At the HSE06 + spin-orbit coupling level, electrons in hexagonal LaCuSi [P6_3/mmc] shows a maximum power factor per unit relaxation time (PF/τ) at 600 K of 10 ×10¹⁰ W/(m K² s) and a maximum power factor per unit relaxation time (PF/τ) at 900 K of 19 ×10¹⁰ W/(m K² s). At the r²SCAN level, hexagonal Y3RhPd2In3 [P-62m] shows an intensity reflection coefficient at 450 nm of 48 %, an intensity reflection coefficient at 550 nm of 43 %, an intensity reflection coefficient at 633 nm of 47 % and an intensity reflection coefficient at 650 nm of 48 %.